Calculated properties

LaY2Ga4 (Immm); DFT-r2SCAN; (ρλ)_max (worst transport axis): 40.7 ×10⁻¹⁶ Ω m²
MoCrB3 (Cmcm); DFT-r2SCAN; (ρλ)_max (worst transport axis): 32.2 ×10⁻¹⁶ Ω m²